[r²SCAN] Sc2Zr2CBi2 (space group I4/mmm): PDOS(E_F) of scandium 3d orbitals per eV per atom of Sc = 1.22, PDOS(E_F) of zirconium 4d orbitals per eV per atom of Zr = 0.88, PDOS(E_F) of carbon 2p orbitals per eV per atom of C = 0.19, PDOS(E_F) of bismuth 6s orbitals per eV per atom of Bi = 0.016, PDOS(E_F) of bismuth 6p orbitals per eV per atom of Bi = 0.21
[PET-OMat-S (machine-learned potential)] rhombohedral HgAlSbSe (space group R3m, #160): single-crystal elastic constant C44 = 19.49 GPa, Poisson's ratio (Hill) = 0.291, polycrystalline longitudinal sound velocity = 3.436 km s⁻¹, aggregate shear-wave velocity V_S = 1.867 km s⁻¹, θ_D^el = 198.7 K
[HISS] trigonal CsCrVCl6 (space group P312, #149), neutral Vac_Cl, supercell size: 27 atoms (remark: doubtful): computed largest energy gap near the Fermi level = 2.491 eV
[r2SCAN+D4] tetragonal K4AgCl5 (100) surface (space group I4, #79), film thickness 4.8 Å: conduction band minimum below the vacuum level = 1.8 eV
[r²SCAN] trigonal BaRhIrO6 (space group P312, #149): avg. on-site spring constant k of Ba = 63 N/m, avg. on-site spring constant k of Rh = 544 N/m, avg. on-site spring constant k of Ir = 712 N/m, avg. on-site spring constant k of O = 209 N/m
[r2SCAN+rVV10 shifted to the HSE06 gap] triclinic LuPS4 (lutetium orthothiophosphate) (space group P-1, #2): n(0) = 2.31, electronic contribution to the dielectric constant = 5.33, refractive index at 589 nm = 2.40, long-wavelength Δn = 0.166, optical anisotropy Δn (589 nm) = 0.191, V-number = 19
[HSE] LiNbO3-type magnesium metastannate: computed band gap = 4.2 eV [expt.: MgSnO3 (phase not stated): optical gap 3.38 eV (film, direct allowed, spray-deposited from 1:1 Mg:Sn solution, annealed at 500 C, Tauc plot)]
[HISS] tetragonal Au5Ag2Cu (100) surface (space group I4/mmm, #139), film thickness 6.0 Å: WF = 4.7 eV
[vdW-DF3-opt2] cubic Y2CuPd (space group Fm-3m, #225): lowest optical-branch frequency at the BZ center (negative for an imaginary mode) = 75.03 cm⁻¹
[HSE06+BSE] trigonal SrCaPCl (space group P3m1, #156): ground-state direct-exciton binding energy = 0.667 eV, E_opt (first bright exciton) = 2.293 eV
[r²SCAN] InGaZnO4 (space group P2/m), Sn on Ga's site next to a vacancy of Ga, an ordered alloy (remark: the host may rearrange around Sn_Ga–v_Ga(+1)): metastable ε(1+/0) − E_v = -0.14 eV
[G₀W₀@r2SCAN] tetragonal LaCu2Ga8 (space group I4/mmm, #139), start: r²SCAN: hot-electron lifetime at 2 eV (G0W0) = 16.7 fs, G₀W₀ IMFP for 2 eV electrons = 3.0 nm, G0W0 hole lifetime at 2 eV = 12.0 fs, hot-hole inelastic mean free path λ_h at 2 eV from one-shot GW = 6.8 nm, G₀W₀ IMFP for 5 eV electrons = 1.3 nm
[GGA-PBEsol] tetragonal ScNbO4 (scandium orthoniobate) (space group I4_1/a, #88): directional harmonic mean hole mass ⟨1/m_h*⟩⁻¹ = 1.659 m_0, Γ-point frequency of the computational cell's topmost phonon branch = 775.4 cm⁻¹
[r2SCAN+D3(BJ)-ATM] K2PdO3 (space group C2/m): computed band gap = 0.9 eV
[r²SCAN] hexagonal YFe3Si2 (space group P6/mmm, #191): volume-normalized absorption cross section of a small nanosphere in water (400–700 nm) = 16 μm²/μm³, volume-normalized absorption cross section of a small nanosphere in water (700–1350 nm) = 5.0 μm²/μm³
[r2SCAN+SOC] orthorhombic Y2BeO4 (space group Pnma, #62), CB electrons: peak τ-scaled power factor σS²/τ at 300 K = 3.1 ×10¹⁰ W/(m K² s), peak τ-scaled power factor σS²/τ at 600 K = 8.3 ×10¹⁰ W/(m K² s), peak τ-scaled power factor σS²/τ at 900 K = 14 ×10¹⁰ W/(m K² s)
[r2SCAN and r2SCAN+rVV10] MgHgSeS (space group R3m): highest polar longitudinal optical phonon frequency = 348 cm⁻¹
[r2SCAN+rVV10] TiC(100) [Fm-3m]/Si3Ge(112) [P-4m2] [diamond structure (110)] interface (remark: this method failed a lab check: work of separation): interfacial work of separation = 2.27 J/m²
[r2SCAN+U] TiV2O5 (space group Cc): computed direct band gap = 1.24 eV
[r2SCAN+U] Ca5FeSi6O18 (space group P-1): second-order elastic constant C44 = 33.3 GPa, second-order elastic constant C55 = 46.7 GPa, second-order elastic constant C66 = 62.7 GPa, second-order elastic constant C14 = 1.4 GPa, second-order elastic constant C15 = -4.9 GPa, second-order elastic constant C16 = -0.5 GPa
[r2SCAN+rVV10] C16H14CuI2N2O5 (space group P-1): site-projected magnetic moment of Cu = 0.67 μB
[r²SCAN] cubic BiCu6O8 (space group Fm-3m, #225): G = 42.8 GPa, E = 116 GPa, Poisson's ratio σ = 0.36, calculated density = 5.93 g/cm³, modulus of hydrostatic compression = 139 GPa, universal anisotropy index A^U = 0.01
[r2SCAN with HSE06 band edges] tetragonal CuMg2GaS4 (space group I-42m, #121), Co_Mg (remark: further charges may be stable): ZPL energy for hole capture by the -1 charge state = 2.49 eV, Franck–Condon relaxation energy on hole trapping by the -1 charge state = 0.24 eV, average phonon energy for hole capture in charge state -1 = 30 meV, Huang–Rhys factor (lower bound) for hole capture in the -1 charge state = 8.1, classical activation energy for non-radiative capture of a hole by the defect with charge -1 = 5.24 eV, emission peak energy for radiative hole capture in charge state -1 = 2.25 eV
[r²SCAN] zircon-type NbBO4, temperature: 300: highest principal lattice thermal conductivity (LTC) at 300 K from an r2SCAN phonon BTE calculation = 46.14 W/(m·K), κ_L (avg., isotopically pure, 300 K, r2SCAN-BTE) = 38.59 W/(m·K), 4ph scattering rate Γ_4ph normalised by the total rate for heat-carrying modes at 300 K (BTE with r2SCAN force constants) = 2.4 %, Λ at κ_cum/κ_L = 0.5 (r2SCAN phonon BTE, 300 K) = 108.9 nm, BTE-calculated LTC along the a axis at 300 K using r2SCAN = 34.55 W/(m·K), r2SCAN lattice thermal conductivity κ_L in the b direction at 300 K from the phonon Boltzmann equation = 34.55 W/(m·K)
[r²SCAN] HfZrO4 (space group Pc), Si on Hf's site next to interstitial O, an ordered alloy (remark: the host may rearrange around O_i(+2)): association energy (Si_Hf^{×} + O_i^{••} ⇌ (Si_Hf-O_i)^{••}, positive = bound) = 1.45 eV
[r2SCAN+U] rhombohedral Ba12Ni11O33 (space group R32, #155) (remark: the magnetic order is undecided): magnetic moment per atom = 0.0 μ_B/atom
[r2SCAN+rVV10] monoclinic K2TiPo3 (space group C2/c, #15): heat of formation = -0.8 eV per atom
[r²SCAN] monoclinic KGaCr2O8 (space group C2/m, #12): second-order elastic constant C11 = 53.2 GPa, second-order elastic constant C12 = 28.3 GPa, second-order elastic constant C13 = 8.7 GPa, second-order elastic constant C22 = 144 GPa, second-order elastic constant C23 = 27.1 GPa, second-order elastic constant C33 = 48.7 GPa
[r2SCAN+U+rVV10] monoclinic Tl2Mn3Br8 (space group C2/m, #12): electron density-of-states effective mass = 4.8 m_0, effective density of states in the conduction band at 300 K = 2.7e+20 cm^-3, energy separation to the next conduction band of the same spin = 0.01 eV, hole mass = 2.7 m_0, density of states effective mass of holes = 3.4 m_0, 300 K effective density of valence-band states N_V = 1.6e+20 cm^-3
[r²SCAN] MnCoAs (space group P-62m): G = 62 GPa, E = 162 GPa
[r²SCAN] tetragonal Rh3Pt5 (space group P4/mmm, #123): real dielectric function ε_1(633 nm) = -25, optical dielectric constant (imaginary part, 633 nm) = 26
[r²SCAN] rhombohedral Y2(CN2)3 (yttrium cyanamide) (space group R-3c, #167): G = 22 GPa, E = 61 GPa